Q: What does r²SCAN give for tetragonal CoHfRuSc in P4mm, tetragonal?
A: The NN Hf–Co separation is 2.73 Å, the NN Hf–Ru separation is 2.75 Å and the NN Sc–Co separation is 2.78 Å.

Q: What does r²SCAN with HSE06 band edges give for Ti at the Nb position in orthorhombic Cu<sub>3</sub>NbS<sub>2</sub>Se<sub>2</sub> in Cmm2, orthorhombic?
A: The acceptor level (0/-) above E<sub>v</sub> is 0.23 eV and the acceptor level (0/-) below E<sub>c</sub> is 2.09 eV.

Q: What does r²SCAN+rVV10 give for rhombohedral MoO<sub>9</sub>Te<sub>3</sub> in R-3, rhombohedral?
A: The theoretical E<sub>g</sub>^dir is 2.89 eV.

Q: What does r²SCAN give for tetragonal AsLa<sub>8</sub>Si<sub>5</sub> in I-4, tetragonal?
A: The free-carrier plasma frequency is 1.39 eV, the rms band velocity at the Fermi level is 1.47 ×10⁵ m/s, the λ × ρ<sub>0</sub> is 43.6 ×10⁻¹⁶ Ω m², the min. plasma freq. is 1.36 eV, the max. plasma freq. is 1.44 eV and the resistivity–mean free path product along the best axis is 40.1 ×10⁻¹⁶ Ω m².

Task: estimate the r²SCAN result for an electron trapped by its own lattice distortion in tetragonal CdP<sub>2</sub> in I4<sub>1</sub>22, tetragonal (remark: no self-trapped carrier was found).
Answer: trapping energy E<sub>trap</sub> 0.00 eV

Q: What does r²SCAN give for cubic C<sub>6</sub>Cs<sub>2</sub>FeN<sub>6</sub>Ni in Fm-3m, cubic?
A: The asymmetry parameter η of the N EFG tensor is 0.00, the magnitude of e²qQ/h at the N site is 2.62 MHz and the frequency of the uppermost N NQR line is 1.96 MHz.

Q: What does r²SCAN give for cubic Fe<sub>4</sub>PdRh in F-43m, cubic?
A: The V<sub>zz</sub> at the Fe nucleus is -6.63 ×10²¹ V/m², the asymmetry parameter η of the Fe EFG tensor is 0.00, the V<sub>zz</sub> at the Rh nucleus is 0.00 ×10²¹ V/m² and the V<sub>zz</sub> at the Pd nucleus is 0.00 ×10²¹ V/m².

Q: What does LDA give for orthorhombic IrMoRhV in Pmmm, orthorhombic?
A: The electronic density of states near the Fermi level (within about 0.2 eV) is 0.846 states/eV per atom and the ⟨v<sub>F</sub>⟩ is 5.134 10⁵ m/s.

Q: What does optB86b-vdW give for tetragonal Si<sub>3</sub>V<sub>5</sub>?
A: The net magnetic moment μ is 0.00 μB/atom.

Q: What does revPBE+D3 give for FeB-type LaSi in Pnma, orthorhombic?
A: The net magnetic moment μ is 0.00 μB/atom.

Task: estimate the r²SCAN with spin–orbit coupling result for orthorhombic Co<sub>5</sub>Ga<sub>7</sub>Y in Imm2, orthorhombic.
Answer: spin magnetization 0.42 T

Q: What does r²SCAN give for a neutral missing Cu atom in stannite-type Cu<sub>2</sub>FeGeSe<sub>4</sub> (at the Cu-rich extreme)?
A: The formation energy before relaxation is 0.54 eV.

Task: estimate the r²SCAN result for tetragonal AlHg<sub>2</sub>Ni<sub>2</sub>Rh<sub>3</sub>Zn<sub>3</sub> in I4mm, tetragonal.
Answer: ρ<sub>calc</sub> 11.18 g/cm³, energy relative to competing phases 80 meV per atom, cohesive energy of the solid 3.51 eV per atom and DOS at E<sub>F</sub> 0.41 per eV per atom

Q: What does r²SCAN give for Al at the Pt position (next to 6 Fe, 6 Mn, 1 Pd and 1 Pt) in orthorhombic Fe<sub>6</sub>Mn<sub>3</sub>PdPt<sub>2</sub> in Pmm2, orthorhombic (substituted fraction x = 1/4)?
A: The ΔE<sub>sub</sub> is 0.72 eV.

Q: What does r²SCAN give for V12O29 in C2/m?
A: The V/N is 12.1 Å³ per atom.

Task: estimate the rev-vdW-DF2 result for tetragonal Al<sub>4</sub>C<sub>2</sub>SSe in I-4, tetragonal.
Answer: ρ<sub>calc</sub> 3.15 g/cm³ and energy relative to competing phases 8 meV per atom

Task: estimate the r²SCAN result for the hexagonal AsPdRh (10-10) surface in P-62m, hexagonal (11.1 Å thick layer).
Answer: work function Φ 4.67 eV

Q: What does r²SCAN+U give for SrLa2Mn3O9 in P-3c1?
A: The V<sub>zz</sub> at the Sr nucleus is 3.68 ×10²¹ V/m², the asymmetry parameter η of the Sr EFG tensor is 0.00, the magnitude of e²qQ/h at the Sr site is 27.2 MHz, the frequency of the uppermost Sr NQR line is 4.53 MHz, the V<sub>zz</sub> at the La nucleus is 3.36 ×10²¹ V/m² and the asymmetry parameter η of the La EFG tensor is 0.00.

Q: What does HSE06 give for the (10-10) surface of SrAs2O6 in P63/mcm (ending in half a plane of SrO2 over As, from the bulk band edges)?
A: The surface electron affinity is 2.69 eV.

Task: estimate the r²SCAN result for Ca3Pd in Pnma.
Answer: V/N 31.5 Å³ per atom

Task: estimate the PBEsol result for trigonal Al<sub>3</sub>Fe<sub>2</sub> in P-3m1, trigonal (remark: not the ground state).
Answer: V/N 14.1 Å³ per atom

Task: estimate the r²SCAN+rVV10 result for hexagonal Mo<sub>3</sub>N<sub>4</sub>P in P6<sub>3</sub>mc, hexagonal (spin-unpolarized).
Answer: formation energy per atom -0.32 eV per atom

Q: What does PBEsol give for Ga at the Zn position in tetragonal Ni<sub>2</sub>Se<sub>4</sub>Zn in I4<sub>1</sub>/amd, tetragonal (substituted fraction x = 1/4)?
A: The electronic density of states near the Fermi level (within about 0.4 eV) is 0.589 states/eV per atom.

Task: estimate the r²SCAN+rVV10 result for monoclinic Ge<sub>2</sub>Se<sub>2</sub>SnTe<sub>2</sub> in C2/m, monoclinic (using the Ge<sub>2</sub>PtSe<sub>2</sub>Te<sub>2</sub> cell parameters).
Answer: electronic density of states near the Fermi level (within about 0.2 eV) 0.257 states/eV per atom

Q: What does HSE06 give for a missing Mg atom in GeMgO<sub>3</sub> ilmenite (remark: further charges may be stable)?
A: The double donor level (2+/+) above E<sub>v</sub> is 1.30 eV, the double donor level (2+/+) below E<sub>c</sub> is 4.64 eV, the donor level (+/0) above E<sub>v</sub> is 1.43 eV, the donor level (+/0) below E<sub>c</sub> is 4.51 eV, the acceptor level (0/-) above E<sub>v</sub> is 1.64 eV and the acceptor level (0/-) below E<sub>c</sub> is 4.30 eV.

Q: What does r²SCAN+rVV10 shifted to the HSE06 gap give for orthorhombic KO<sub>4</sub>PTl<sub>2</sub> in Pmn2<sub>1</sub>, orthorhombic?
A: The theoretical offset of the absorption onset above the band gap is 0.96 eV, the photon energy at which the direct absorption coefficient reaches 10 μm⁻¹ is 4.12 eV, the α<sub>direct</sub> at λ = 589 nm is 0.00 per μm and the ideal solar cell efficiency for a 0.5 μm thick absorber with direct absorption only is 5.3 %.

Q: What does PBEsol+DMFT give for a neutral Hf-on-vanadium antisite defect in trigonal Hf<sub>2</sub>S<sub>4</sub>Se<sub>2</sub>V in P-3m1, trigonal (36 atoms per supercell)?
A: The long-time d-shell moment in the paramagnet (maximum over sites) is 0.967 μB and the instantaneous d-shell moment (maximum over sites) is 1.981 μB.

Task: estimate the HSE06 result for Si at the Ga position in langasite-type Ga<sub>5</sub>La<sub>3</sub>O<sub>14</sub>Sn (Wyckoff position 2d (1/3, 2/3, 0.47)) (remark: By its imaginary polar vibration the perfect crystal would distort at 0 K, and these numbers are for the undistorted form).
Answer: donor level (+/0) above E<sub>v</sub> 5.18 eV and donor level (+/0) below E<sub>c</sub> 0.00 eV

Task: estimate the GFN1-xTB (tight binding) result for rhombohedral graphite (C) (uniaxial strain ε = -1.5% along [11-20]).
Answer: theoretical band gap 0.00 eV
Experimentally, unstrained C (diamond, Fd-3m) has a band gap of 5.48 eV (0 K).

Q: What does r²SCAN+rVV10 give for monoclinic Br<sub>2</sub>Cl<sub>4</sub>Pu in C2/m, monoclinic?
A: The valence band edge splitting ΔE<sub>v</sub> between spin channels is 0.03 eV and the E<sub>CBM</sub>(opposite spin) − E<sub>CBM</sub> is 1.22 eV.

Q: What does r²SCAN give for monoclinic CaGa<sub>3</sub>Ge in Cm, monoclinic?
A: The compression modulus is 56 GPa.

Q: What does r²SCAN+rVV10 give for triclinic C<sub>8</sub>H<sub>26</sub>Br<sub>6</sub>O<sub>4</sub>S<sub>4</sub>Te in P-1, triclinic?
A: The G-modulus is 5.5 GPa, the Young's modulus is 14.2 GPa, the Poisson's ratio (μ) is 0.28, the ρ<sub>calc</sub> is 2.45 g/cm³, the modulus of hydrostatic compression is 10.7 GPa and the universal anisotropy is 0.45.